Computed values

Task: estimate the r2SCAN with spin–orbit coupling result for conduction electrons in Cu$_2$ScGaO$_4$ (P$\bar{3}$m1).
Answer: peak thermoelectric power factor per relaxation time at 300 K 2.9 ×10¹⁰ W/(m K² s), peak thermoelectric power factor per relaxation time at 600 K 7.7 ×10¹⁰ W/(m K² s) and peak thermoelectric power factor per relaxation time at 900 K 13 ×10¹⁰ W/(m K² s)